We ran PBEsol on NiAs-type MoN and found that its conventional cell volume is 39.19 Å³ and its number of formula units Z is 2.
We ran r2SCAN on CaBi(AsO4)2 (space group I-4) and found that its conventional cell volume (24 atoms) is 288.2 Å³.
We ran r2SCAN+rVV10 on PbSeSn4Te4 (space group I4mm, #107) and found that its conventional cell volume is 629.7 Å³, its number of atoms in the cell is 20 and its volume per atom is 31.48 Å³.
We ran PBE on LiMgO4Sb (space group P2/c, #13) and found that its conventional cell volume is 161.7 Å³ and its number of atoms in the cell is 14.
We ran r2SCAN on GeO5SnSr (space group C2/c, #15) and found that its conventional cell volume (Z = 4) is 433.3 Å³ and its volume per atom is 13.54 Å³.
When F5SrTi (space group C2/c, #15) is calculated with LDA, the conventional cell volume (28 atoms) is 429.0 Å³ and the volume per atom is 15.32 Å³.
When L12 AlFe3 (space group Pm-3m, #221) is calculated with r2SCAN, the conventional cell volume is 48.32 Å³ and the number of atoms in the cell is 4.
We ran PBEsol on Br6CdCs2Pd (space group I4/mmm, #139) and found that its conventional cell volume is 642.5 Å³ and its number of formula units Z is 2.